Calculations on W2O2Cl3F3 [Pm, monoclinic] with r2SCAN+rVV10 yield a mean distance from Cl to its nearest neighbour of 2.278 Å.